Formula  Space group  System  Functional  Remark  Result
Gd₂V₂O₇ (gadolinium vanadium oxide)  Fd3̄m, No. 227  -  r2SCAN+U and HSE06  has imaginary modes  ion-clamped dielectric constant 5.63; optical index n 2.37; optical anisotropy Δn 0.000; below-gap reflectance 0.166; electronic polarizability volume 18.6 Å³ per formula unit; highest infrared-active longitudinal optical mode frequency 715 cm⁻¹
Ba₂MgF₆ (barium magnesium fluoride)  P3̄m1, No. 164  -  r2SCAN0  -  ion-clamped dielectric constant 2.34; frequency of the softest optical mode at the Brillouin-zone center 47 cm⁻¹; maximum phonon frequency ω_max at Γ (with NAC) 537 cm⁻¹
Na₄NiRuO₆ (sodium nickel ruthenium oxide)  C2, No. 5  -  r2SCAN+U  -  MFP above which phonons contribute half of κL at 300 K from the Boltzmann transport equation with r²SCAN+U 15.1 nm; 4-phonon to total scattering rate ratio τ_4ph⁻¹/τ_tot⁻¹ for heat-carrying modes (phonon BTE, r2SCAN+U, 300 K) 9.3 %
gallium monoxide  P4₁2₁2, No. 92  -  MACE-MPA-0+D3(BJ) (machine-learned potential)  -  average volume per atom 16 Å^3/atom
Mn-Co-Ru compound Mn₂CoRu  P4/mmm, No. 123  -  r2SCAN  -  nearest-neighbour Mn–Co distance 2.48 Å; nearest-neighbour Mn–Ru distance 2.59 Å
C₁₀H₄F₂  P2₁/c, No. 14  -  HSE06  -  calculated bandgap 3.7 eV
K₂NaTlAs₂ (potassium sodium thallium arsenide)  Ibam, No. 72  -  HSE06  -  calculated minimum direct energy gap 0.96 eV; calculated E_gap with SO coupling 0.89 eV; calculated minimum direct band gap with spin-orbit coupling 0.89 eV
silver copper sulfide  Pnma, No. 62  -  r2SCAN with spin–orbit coupling  -  valence-band spin splitting Δv 0.00 meV; spin-splitting coefficient αVB 0.00 eV Å; spin splitting of the conduction band 0.00 meV; CB spin-splitting coefficient α 0.00 eV Å
Pt2S2SeTe  P21/m  at 1 GPa  r2SCAN+D3(BJ)  -  unit-cell parameter a 5.123 Å; b lattice parameter 3.718 Å; c 12.84 Å; D_calc 8.978 g/cm3; ⟨dNN⟩ 2.454 Å; minimum distance from Te to its nearest neighbors 2.619 Å
Pt3Al5Si  C2/c  -  r2SCAN  metallic, and in good metals electrons carry most of the heat  Pugh ratio (K/G) 3.47; speed of longitudinal sound waves 5.03 km/s; transverse sound velocity 2.29 km/s; average speed of sound 2.59 km/s; Debye characteristic temperature 300 K; minimum lattice thermal conductivity κ_min 0.81 W m-1 K-1
KO₈  P1, No. 1  -  r2SCAN+rVV10  -  in-plane electron effective mass 2.8 m0; n-type DOS effective mass 6.0 m0; NC (300 K) 3.7e+20 per cm³; separation between the lowest conduction band and the next one of the same spin 0.25 eV; energy offset to the CBM of the other spin channel 0.16 eV; valence-band hole effective mass 2.6 m0
Li3Hg  Fm-3m  -  PBEsol with spin–orbit coupling  -  electron–phonon mass-enhancement parameter λ 0.73; percentage of the electron-phonon coupling constant λ from the three lowest branches 67 %; SC transition temperature (Tc) 2.0 K; superconducting critical temperature Tc (anisotropic calculation) 2.2 K; critical temperature Tc estimated with McMillan's equation 2.6 K; Tc (Allen-Dynes) 2.7 K
CsNbF6  R-3  holes  r2SCAN with spin–orbit coupling  The holes are so heavy that they may hop rather than move in bands, which the calculation assumes  (PF/τ)_max (300 K) 5.7 ×10¹⁰ W/(m K² s); (PF/τ)_max (600 K) 5.6 ×10¹⁰ W/(m K² s); (PF/τ)_max (900 K) 5.3 ×10¹⁰ W/(m K² s)
Th5AsP4  Immm  -  r2SCAN  -  net magnetization 0.0 Bohr magnetons per atom
KNiAsF6  P3  -  r2SCAN+U  -  K-site Vzz -1.49 ×10²¹ V/m²; EFG asymmetry parameter η at the K site 0.00; absolute value of eQV_zz/h at the potassium nucleus 2.17 MHz; highest NQR transition frequency for K 1.09 MHz; Ni-site Vzz 0.91 ×10²¹ V/m²; EFG asymmetry parameter η at the Ni site 0.00
Rh-Pt-Ga compound RhPt₂Ga₂  P3̄m1, No. 164  -  r2SCAN  -  volume-specific absorption cross-section σ_abs/V of a small sphere in H₂O (400–700 nm) 17 μm²/μm³; volume-specific absorption cross-section σ_abs/V of a small sphere in H₂O (700–1350 nm) 5.2 μm²/μm³